Q: What does r²SCAN give for ZrCrPt₆ (P4/mmm, No. 123)?
A: The cell volume V is 125.1 Å³ and the number of atoms in the cell is 8.

Task: estimate the OFR2 result for BiNiO₃ (bismuth nickel oxide) (Pm3̄m, No. 221).
Answer: cell volume V (5 atoms) 53.63 Å³

Q: What does r²SCAN+rVV10 give for Zr₂IBr₃ (Pm, No. 6)?
A: The cell volume V is 327.5 Å³ and the number of formula units Z is 2.